DFT results

monoclinic Au1 Ba6 P3 in No. 11 by r2SCAN+rVV10 -> nearest neighbours (Ba–P) 3.14 Å, nearest neighbours (Ba–Au) 3.37 Å
tetragonal Rh4 Ru5 in No. 139 by DFT-r2SCAN -> absorption of a small sphere in water (400 to 700 nm) 5.8 μm²/μm³, absorption of a small sphere in water (700 to 1350 nm) 1.5 μm²/μm³
tetragonal Ag2 Cd1 S4 Sn1 in No. 121 by r2SCAN+rVV10 -> electrons per atom (filled shells, Sn 5p) 2.0, electrons per atom (filled shells, S 3p) 4.9, band centre from the valence band top (filled shells, S 3p) -3.09 eV
rhombohedral ordered Mg₀.₅Cd₀.₅O in No. 166 by DFT-r2SCAN -> shear modulus 77.1 GPa, Young's modulus 198 GPa, Poisson ratio 0.29, density 6.27 g/cm³, hydrostatic bulk modulus 154 GPa, universal anisotropy index 0.10
Sr2Cu3AgAs4 in P-4m2 by DFT-r2SCAN -> states at the Fermi level per eV per atom of its element (Sr 4d) 0.17, states at the Fermi level per eV per atom of its element (Cu 3d) 0.23, states at the Fermi level per eV per atom of its element (Ag 4d) 0.14, states at the Fermi level per eV per atom of its element (As 4s) 0.026, states at the Fermi level per eV per atom of its element (As 4p) 0.56
alpha-aluminum(III) oxide in No. 167, germanium dopant on an aluminum site by r2SCAN with HSE06 band edges -> zero phonon line (hole capture at charge -1) 5.41 eV, relaxation energy (hole capture at charge -1) 1.49 eV, mean phonon energy (hole capture at charge -1) 76 meV, lower bound on the Huang Rhys factor (hole capture at charge -1) 19.6, classical barrier to nonradiative capture (hole capture at charge -1) 2.59 eV, emission peak if radiative (hole capture at charge -1) 3.93 eV
titanium(IV) oxide(B) in No. 12, oxygen monovacancy, site 4i at 0.13 0 0.5 by r2SCAN with HSE06 band edges (remark: further charges may be stable) -> zero phonon line (hole capture at charge +1) 3.97 eV, relaxation energy (hole capture at charge +1) 0.91 eV, mean phonon energy (hole capture at charge +1) 89 meV, lower bound on the Huang Rhys factor (hole capture at charge +1) 10.2, classical barrier to nonradiative capture (hole capture at charge +1) 2.59 eV, emission peak if radiative (hole capture at charge +1) 3.07 eV
tetragonal germanium disulphide in No. 122, holes by HSE06 + SOC -> Seebeck coefficient at 300 K (doping 1e+18 per cm³) 529 μV/K, Seebeck coefficient at 300 K (doping 1e+19 per cm³) 341 μV/K, Seebeck coefficient at 300 K (doping 1e+20 per cm³) 208 μV/K, Seebeck coefficient at 300 K (doping 1e+21 per cm³) 134 μV/K
tetragonal Ag3 Hf2 Pd1 in No. 99 by DFT-r2SCAN -> mean Bader charge (Hf) 1.65 e, mean Bader charge (Pd) -1.07 e, mean Bader charge (Ag) -0.74 e
tetragonal Mn1 Se4 Zn3 in No. 111 by DFT-r2SCAN -> density 5.038 g/cm³, mean distance to the nearest neighbour 2.469 Å, lattice constant a 5.718 Å, lattice constant c 5.715 Å, mean distance from the Zn site to its 4 nearest neighbours 2.462 Å
triclinic Bi2 Cl7 Tl1 in No. 2, (100) surface plane, Cl termination above Tl (out of TlCl) and Cl by r2SCAN+rVV10 -> outer atoms move out from slab middle (Cl) 0.00 Å
tetragonal Be1 Mg1 O2 in No. 122 by DFT-PBEsol -> lattice constant a 4.309 Å, lattice constant c 7.814 Å, density 2.990 g/cm³, mean distance to the nearest neighbour 1.747 Å
LaC2 on H-terminated diamond(110) by DFT-r2SCAN -> interface energy 0.03 J/m²
khatyrkite (Al₂Cu), -2.25% uniaxial strain along [100], other dimensions held by PET-OMAD-S (machine-learned potential) -> energy relative to the unstrained cell 3.558 meV/atom, uniaxial stress, positive in tension -3.579 GPa
amorphous Zn₀.₇₃W₀.₁₄Ga₀.₁₃O₁.₃₄ by r2SCAN+rVV10 (remark: a learned potential made the glass) -> density 5.953 g/cm³, Young's modulus 85.891 GPa, mean coordination of the cations 4.490, mean bond length 1.959 Å, formation energy -1.790 eV/atom
rhombohedral S9 Sb8 in No. 166 by r2SCAN+D3(BJ) -> formation energy -0.26 eV/atom
MoTeSe/PtSeS heterobilayer by r2SCAN+rVV10 -> binding energy 16.2 meV/Å², spacing 3.35 Å, interface dipole -0.0944 eV
Y3RuGe2 in Pnma by DFT-r2SCAN -> volume 23.0 Å³/atom
CaAl2O4 in P21 by r2SCANh -> electronic permittivity 2.70, lowest optical vibration at Γ 91 cm⁻¹, highest vibration at Γ, with the longitudinal shift 953 cm⁻¹
tetragonal Mn1 P2 Pd7 in No. 139 by DFT-r2SCAN -> magnetic moment 0.47 μB/atom
monoclinic In3 Ru2 Y2 in No. 12 by DFT-r2SCAN -> volume 21.6 Å³/atom
triclinic Cr1 Mn3 O6 in No. 1 by r2SCAN+U -> energy above hull 72 meV/atom
rhombohedral cadmium carbodiimide in No. 166, +2.4% shear strain between [11-20] and [0001] by DFT-r2SCAN -> theoretical band gap 2.75 eV
rhombohedral B6 O18 Sn1 Sr7 in No. 148 by DFT-r2SCAN -> electrons per atom (filled shells, O 2p) 5.1, band centre from the valence band top (filled shells, O 2p) -2.30 eV